DFT results

1. Tutton salt K₂Co(SO₄)₂·6H₂O: r²SCAN+U shifted to the HSE06 gap refractive index at 589 nm (perpendicular to the bc plane) 1.51, refractive index at 589 nm (along b) 1.52, refractive index at 589 nm (along c) 1.53; vs measured: refractive index = 1.5004 (at 589 nm, greatest principal value), refractive index = 1.487 (monoclinic, at 589 nm, middle principal value)
2. CuZnTi(PO₄)₃ (R3c, #161): r²SCAN shifted to the HSE06 gap refractive index at 589 nm (across c) 2.33, refractive index at 589 nm (along c) 2.37
3. Ca₂Al₂Sn₂O₉ (Pbcn, #60): r²SCAN shifted to the HSE06 gap refractive index at 589 nm (along a) 1.81, refractive index at 589 nm (along b) 1.83, refractive index at 589 nm (along c) 1.79